Computed values

According to PBEsol+DMFT, tetragonal Y2FePt3Si4 [P-4m2] has an electronic heat capacity coefficient of 12.43 mJ/(mol K²).
At the PBEsol+DMFT level, a (010) film of Y3FeAg (about 8 Å thick (on the ordered crystal's own axes), with Zn for the outermost Ag) shows an electronic heat capacity coefficient of 11.795 mJ/(mol K²).